{"formula": "Hf2Ta2Al3", "sg": "P6/mmm", "xc": "PBEsol", "remark": "doubtful: two programs disagree under PBEsol", "resistivity from phonons at 300 K (along c) [μΩ cm]": 36.17, "electron-phonon coupling constant λ": 0.568}